Computed values

With r2SCAN+rVV10, we obtain for Si2CN4(100)/AgInSe2(110) a work of separation of 0.804 J/m², a shortest distance across of 1.89 Å and an interface dipole of 0.718 eV.

Calculations on Sr2RuTaO6 in P21/c, No. 14 with DFT-r2SCAN yield a volume of 12.6 Å³/atom.

With DFT-HSE06, we obtain for BaGaH4I in C2/m, No. 12 a calculated band gap of 4.01 eV.

Calculations on CrNbF6 in P-1, No. 2 with r2SCAN + spin-orbit coupling yield an orbital moments (spins along [−0.95 1 −0.35], Cr) of -0.034 μB, an orbital moments (spins along [−0.95 1 −0.35], Nb) of -0.053 μB, an orbital moments (spins along [0.55 0.48 1], Cr) of -0.014 μB and an orbital moments (spins along [0.55 0.48 1], Nb) of -0.050 μB.

With DFT-r2SCAN, we obtain for AgZn3 in P63/mmc, No. 194 a formation energy of -0.03 eV/atom.

Calculations on La on Ba's site in BaMg5As4 in P-3m1 with r2SCAN with HSE06 band edges yield a transition level above valence band (+1/0) of 1.37 eV and a transition level below conduction band (+1/0) of 0.02 eV.

Calculations on Ta3Ir4Ag in P4/mmm, No. 123 with DFT-HSE06 (remark: doubtful: it includes the strain energy of another functional's geometry) yield a formation energy of -0.47 eV/atom.

Calculations on a complex of Ca incorporated on the Hf sublattice and La incorporated on the Hf sublattice in monoclinic HfO2 in P21/c, No. 14 with PBE0 yield a binding energy (positive if they attract) (Ca_Hf(-2) + La_Hf(-1) → Ca_Hf–La_Hf(-3)) of -0.30 eV.